| Compound | Symmetry | measured | Theory | Result |
|---|---|---|---|---|
| Mo3CoPtN | P213 | - | DFT-r2SCAN | energy above hull (E_hull) 0.0 meV/atom; E_coh 5.67 eV atom⁻¹; density of states at the Fermi energy 0.72 per eV per atom; γ_band 10.20 mJ/(mol K²); density 12.03 g/cm3; ΔEf with SOC -0.325 eV atom⁻¹ |
| ordered Sr0.75Ca0.25O | Pm-3m | - | r2SCAN, harmonic, at constant volume | harmonic vibrational heat capacity at 298 K calculated with r2SCAN 44.4 J/(mol K) |
| CuAg3Zn12 | P4/mmm | - | DFT-r2SCAN | energy above hull (E_hull) 45 meV/atom; E_coh 1.89 eV atom⁻¹; density of states at the Fermi energy 0.25 per eV per atom; γ_band 9.3 mJ/(mol K²); density 8.47 g/cm3 |
| Sr7In3N2 | Cmmm | - | DFT-r2SCAN | energy above hull (E_hull) 19 meV/atom; E_coh 3.08 eV atom⁻¹; density of states at the Fermi energy 0.50 per eV per atom; γ_band 14.3 mJ/(mol K²); density 4.55 g/cm3 |
| MnZn | P4/nmm | - | DFT-r2SCAN | energy above hull (E_hull) 48 meV/atom; E_coh 2.41 eV atom⁻¹; density of states at the Fermi energy 0.40 per eV per atom; γ_band 1.88 mJ/(mol K²); density 6.99 g/cm3 |
| Mn2Ir5SnB2 | P4/mbm | - | DFT-r2SCAN | energy above hull (E_hull) 23 meV/atom; E_coh 6.13 eV atom⁻¹; density of states at the Fermi energy 0.17 per eV per atom; γ_band 4.0 mJ/(mol K²); density 14.82 g/cm3; ΔEf with SOC -0.332 eV atom⁻¹ |
| Ag3PtBr8 | C222 | - | r2SCAN+rVV10 | energy above hull (E_hull) 26 meV/atom; E_coh 2.65 eV atom⁻¹; density of states at the Fermi energy 0.45 per eV per atom; γ_band 12.6 mJ/(mol K²); density 5.94 g/cm3; ΔEf with SOC -0.356 eV atom⁻¹ |
| HfS2 | R-3m | - | r2SCAN+rVV10 | isochoric heat capacity CV at T = 50 K 17.1 J/(mol K); isochoric heat capacity CV at T = 100 K 37.5 J/(mol K); isochoric heat capacity CV at T = 200 K 60.0 J/(mol K); isochoric heat capacity CV at T = 298 K 67.5 J/(mol K); isochoric heat capacity CV at T = 600 K 72.9 J/(mol K); isochoric heat capacity CV at T = 1000 K 74.1 J/(mol K) |
| NiGe | P63/mmc | - | PBEsol+DMFT | γ 2.704 mJ/(mol K²) |
| hexagonal close-packed Ni | - | Ni (Fm-3m): Sommerfeld coefficient = 7.02 mJ/(mol K²) (low temperature, low-temperature heat capacity) | PBEsol+DMFT | γ 25.81 mJ/(mol K²) |
| CuAl | P213 | CuAl (body-centered orthorhombic): density = 5.13 g/cm³ | DFT-r2SCAN | energy above hull (E_hull) 72 meV/atom; E_coh 3.91 eV atom⁻¹; density of states at the Fermi energy 0.24 per eV per atom; γ_band 1.14 mJ/(mol K²); density 5.64 g/cm3 |
| Co3(C2O4)(SeO3)2 | C2/m | - | r2SCAN+U | vibrational entropy at 50 K 24 J/(mol K); vibrational entropy at 100 K 87 J/(mol K); vibrational entropy at 200 K 216 J/(mol K); vibrational entropy at 298 K 323 J/(mol K); vibrational entropy at 600 K 559 J/(mol K); vibrational entropy at 1000 K 756 J/(mol K) |